Within r2SCAN+rVV10, C₁₃H₁₂N₄O₂S₂ (space group #2) is found to have an E_above_hull of 303 meV atom⁻¹, an energy of cohesion of 4.87 eV per atom and a calculated density of 1.63 g cm⁻³.
CaGe₂F₆ (space group #15) was studied in r²SCAN, where its E_above_hull equals 62 meV atom⁻¹, its energy of cohesion equals 4.55 eV per atom and its calculated density equals 2.78 g cm⁻³.
Ti2CrMnIr2Al2 (space group P-4m2) was studied in r²SCAN, where its E_above_hull equals 0.0 meV atom⁻¹, its energy of cohesion equals 5.44 eV per atom, its calculated density equals 9.61 g cm⁻³ and its E_form (SOC) equals -0.746 eV per atom.
Within r2SCAN+rVV10, C₁₂H₂₀N₂O₆ (space group #2) is found to have an E_above_hull of 111 meV atom⁻¹, an energy of cohesion of 4.61 eV per atom and a calculated density of 1.49 g cm⁻³.
RbMnCr2O8 (space group P-1) was studied in r2SCAN+U, where its E_above_hull equals 11 meV atom⁻¹ and its calculated density equals 3.29 g cm⁻³.
BaGdAgTe₂Se (space group #63) was studied in r2SCAN+rVV10, where its E_above_hull equals 1 meV atom⁻¹, its energy of cohesion equals 4.50 eV per atom, its calculated density equals 6.73 g cm⁻³ and its E_form (SOC) equals -1.592 eV per atom.
KMnPuBr₆ (space group #163) was studied in r2SCAN+U, where its E_above_hull equals 20 meV atom⁻¹ and its calculated density equals 4.21 g cm⁻³.
Within r2SCAN+rVV10, BaAu₂GeSe₄ (space group #23) is found to have an E_above_hull of 12 meV atom⁻¹, an energy of cohesion of 3.86 eV per atom, a calculated density of 6.94 g cm⁻³ and an E_form (SOC) of -0.761 eV per atom.